Computed values

Crystal, Space group, Method, Result
Ba2Mn2CuAlP4, P42/nmc, r²SCAN, unit cell volume (20 atoms) 416.0 Å³; volume per atom 20.80 Å³
BaAs, "P6̄m2, hexagonal", LDA, unit cell volume 136.2 Å³; number of atoms in the cell 4; volume per atom 34.04 Å³
LaLuInF7, Amm2, r²SCAN, unit cell volume 365.5 Å³; number of formula units Z 2
TaPt2, I4/mmm, PET-OMAD-S (machine-learned potential), unit cell volume (Z = 2) 95.42 Å³